Simulation summary

PtS2/MoxW1−xSe2 (x = 0.25) van der Waals heterostructure by r²SCAN+rVV10 with HSE06 band edges (remark: this method failed a lab check: barrier for holes) → barrier height for holes going from the bottom layer to the top layer 1.477 eV
WSeTe/MoS2 van der Waals heterostructure by r²SCAN+rVV10 with HSE06 band edges (remark: this method failed a lab check: barrier for holes) → barrier height for holes going from the bottom layer to the top layer -1.50 eV
ZrSeS/PtSe2 van der Waals heterostructure by r²SCAN+rVV10 with HSE06 band edges (remark: this method failed a lab check: barrier for holes) → barrier height for holes going from the bottom layer to the top layer 0.340 eV
WSTe/MoxW1−xSe2 (x = 0.25) van der Waals heterostructure by r²SCAN+rVV10 with HSE06 band edges (remark: this method failed a lab check: barrier for holes) → barrier height for holes going from the bottom layer to the top layer -0.651 eV
WSeTe/CdPSe3 van der Waals heterostructure by r²SCAN+rVV10 with HSE06 band edges (remark: this method failed a lab check: barrier for holes) → barrier height for holes going from the bottom layer to the top layer -1.571 eV
HfSe2/MoxW1−xTe2 (x = 0.25) van der Waals heterostructure by r²SCAN+rVV10 with HSE06 band edges (remark: unreliable, as it has next to no gap; this method failed a lab check: barrier for holes) → barrier height for holes going from the bottom layer to the top layer 0.962 eV
GeI2/In2Se3-tet van der Waals heterostructure by r²SCAN+rVV10 with HSE06 band edges (remark: this method failed a lab check: barrier for holes) → barrier height for holes going from the bottom layer to the top layer 0.776 eV